Simulation summary

## orthorhombic bismuth chromite
r²SCAN+U results
cell volume: 245.6 Å³
number of atoms in the cell: 20